Calculated properties

We ran r²SCAN on Al₂Mn₃V (P-3m1, #164) and found that its largest site-resolved magnetic moment is 3.47 Bohr magnetons, its saturation magnetic polarisation Js is 1.10 T and its abs((N_↑ − N_↓)/(N_↑ + N_↓)) at EF is 23 %.

We ran r²SCAN on Cr₃C₆Te₄ (P-3m1, #164) (remark: the magnetic order is undecided) and found that its largest site-resolved magnetic moment is 3.76 Bohr magnetons, its saturation magnetic polarisation Js is 0.46 T, its abs((N_↑ − N_↓)/(N_↑ + N_↓)) at EF is 89 % and its energy gain of the FM state over the most stable alternative spin configuration is 0.0 meV per magnetic atom.

We ran HSE on V₃Si₂O₈ (P2₁/c, #14) and found that its largest site-resolved magnetic moment is 2.22 Bohr magnetons, its saturation magnetic polarisation Js is 0.00 T and its energy gain of the FM state over the most stable alternative spin configuration is -14 meV per magnetic atom.

When InZn₂O₄ (P2/m, #10) is calculated with r²SCAN (remark: the magnetic order is undecided), the largest site-resolved magnetic moment is 0.34 Bohr magnetons, the saturation magnetic polarisation Js is 0.05 T, the abs((N_↑ − N_↓)/(N_↑ + N_↓)) at EF is 76 % and the energy gain of the FM state over the most stable alternative spin configuration is 0.0 meV per magnetic atom.

We ran r2SCAN+U on Cr₄YLa₃O₁₆ (P-4, #81) (remark: the magnetic order is undecided) and found that its largest site-resolved magnetic moment is 0.80 Bohr magnetons, its saturation magnetic polarisation Js is 0.15 T and its energy gain of the FM state over the most stable alternative spin configuration is 1 meV per magnetic atom.

We ran HSE06+D3 on (H3O)Fe2O(AsF5)(AsF6)3F2 (C2/m) and found that its largest site-resolved magnetic moment is 3.77 Bohr magnetons, its saturation magnetic polarisation Js is 0.00 T and its energy gain of the FM state over the most stable alternative spin configuration is -228 meV per magnetic atom.

When RuAg₃Cl₆ (P-31c, #163) is calculated with r2SCAN+rVV10, the largest site-resolved magnetic moment is 0.69 Bohr magnetons, the saturation magnetic polarisation Js is 0.00 T and the energy gain of the FM state over the most stable alternative spin configuration is -2 meV per magnetic atom.

We ran r²SCAN on Al₂Au₂FeLi (P-3m1, #164) and found that its largest site-resolved magnetic moment is 2.79 Bohr magnetons, its saturation magnetic polarisation Js is 0.00 T, its abs((N_↑ − N_↓)/(N_↑ + N_↓)) at EF is 0.00 % and its energy gain of the FM state over the most stable alternative spin configuration is -9 meV per magnetic atom.

When MoTa₄Se₁₀ (P-3m1, #164) is calculated with r2SCAN+rVV10 (remark: the magnetic order is undecided), the largest site-resolved magnetic moment is 0.39 Bohr magnetons, the saturation magnetic polarisation Js is 0.06 T, the abs((N_↑ − N_↓)/(N_↑ + N_↓)) at EF is 13 % and the energy gain of the FM state over the most stable alternative spin configuration is -10 meV per magnetic atom.

We ran r²SCAN on CuFe₃NbHf (R3m, #160) and found that its largest site-resolved magnetic moment is 2.37 Bohr magnetons, its saturation magnetic polarisation Js is 0.00 T and its abs((N_↑ − N_↓)/(N_↑ + N_↓)) at EF is 0.00 %.

We ran r²SCAN on Ga₁₆CuBi₈S₃₁ (P1, #1) (remark: the magnetic order is undecided) and found that its largest site-resolved magnetic moment is 0.15 Bohr magnetons and its saturation magnetic polarisation Js is 0.01 T.

When V₁₂Sr₁₆O₃₉ (P1, #1) is calculated with r2SCAN+U (remark: the magnetic order is undecided), the largest site-resolved magnetic moment is 1.31 Bohr magnetons, the saturation magnetic polarisation Js is 0.03 T and the energy gain of the FM state over the most stable alternative spin configuration is -8 meV per magnetic atom.

When Ta3ReSb12O32 (P1) is calculated with r²SCAN (remark: the magnetic order is undecided), the largest site-resolved magnetic moment is 0.84 Bohr magnetons and the saturation magnetic polarisation Js is 0.04 T.

We ran r2SCAN+U+rVV10 on PdFeSbO₅ (Imma, #74) and found that its largest site-resolved magnetic moment is 3.84 Bohr magnetons, its saturation magnetic polarisation Js is 0.00 T and its energy gain of the FM state over the most stable alternative spin configuration is -11 meV per magnetic atom.

We ran r²SCAN on VNb₂N₃ (P6₃/mmc, #194) and found that its largest site-resolved magnetic moment is 1.27 Bohr magnetons, its saturation magnetic polarisation Js is 0.00 T, its abs((N_↑ − N_↓)/(N_↑ + N_↓)) at EF is 0.00 % and its energy gain of the FM state over the most stable alternative spin configuration is -189 meV per magnetic atom.

When WCo3 (P-6m2) is calculated with r²SCAN, the largest site-resolved magnetic moment is 1.98 Bohr magnetons, the saturation magnetic polarisation Js is 0.00 T, the abs((N_↑ − N_↓)/(N_↑ + N_↓)) at EF is 0.00 % and the energy gain of the FM state over the most stable alternative spin configuration is -5 meV per magnetic atom.